compound, symmetry, method, unit cell volume (10 atoms) [Å³]
SrHg3Ga, "I4mm, no. 107", r2SCAN, 254.1